First-principles data

formula; space group; theory; mass-specific heat capacity at 300 K [kJ/(kg K)]
MnZnGeO4; Pnma; r2SCAN+U; 0.538